According to r²SCAN+rVV10, SrSnOSe (Pnma) has an elastic constant C11 of 71.2 GPa, an elastic constant C12 of 40.4 GPa, an elastic constant C13 of 27.6 GPa, an elastic constant C22 of 76.2 GPa, an elastic constant C23 of 26.3 GPa and an elastic constant C33 of 22.3 GPa.
At the r²SCAN+rVV10 level, Ba2MgBr6 (P21/c) shows an effective hole mass along a direction 19° from the a axis of 0.92 mₑ, a m*h,b of 3.9 mₑ and a hole effective mass at 19° from the normal to the ab plane of 6.0 mₑ.